Zn2Y (Imma) by DFT-PBEsol => total magnetic moment 0.00 μB/formula unit
AlPtRh4Mn2B2 (Pmc21) by DFT-r2SCAN => total magnetic moment 0.00 μB/formula unit
Ir5Ni2Co (P-4m2) by DFT-r2SCAN => total magnetic moment 0.00 μB/formula unit
AgCo3Ir2 (P3m1) by WC (remark: another spin order may be lower) => total magnetic moment 5.54 μB/formula unit
MgZn4Te5 (I-4) by DFT-r2SCAN => total magnetic moment 0.00 μB/formula unit
VZr2SrN5 (Pnma) by r²SCAN+rVV10 => total magnetic moment 0.00 μB/formula unit
AlCr4CuSe8 (F-43m) by DFT (LDA) => total magnetic moment 11.97 μB/formula unit
Sc2MgO4 (Cmcm) by DFT-r2SCAN => total magnetic moment 0.00 μB/formula unit
TlMg4Sb2As (P4/mmm) by DFT-r2SCAN => total magnetic moment 0.00 μB/formula unit
NH4FeCl4 (I41/a) by r²SCAN+U+rVV10 => total magnetic moment 0.00 μB/formula unit
PdNaSe (P4/nmm) by DFT-r2SCAN => total magnetic moment 0.00 μB/formula unit
NbInS2 (P-6m2) by DFT-r2SCAN => total magnetic moment 0.00 μB/formula unit